Computed values

Q: What does r2SCAN-L give for AlScN2 [C2/m] (-1.5% biaxial strain in the (100) plane)?
A: The atomic volume is 9.7 Å³ per atom.